DFT results

| crystal | space group | theory | total magnetic moment per atom [μ_B/atom] |
|---|---|---|---|
| Tl2AgCuCl6 | I4/mmm | r2SCAN+U+rVV10 | 0.00 |
| MgMo4O8 | C2, No. 5 | r2SCAN+U | 0.00 |
| RhIrSnTe | Pmn2_1, No. 31 | r2SCAN+rVV10 | 0.00 |
| Pb31FeSe32 | Pm-3m, No. 221 | r2SCAN+rVV10 | 0.00 |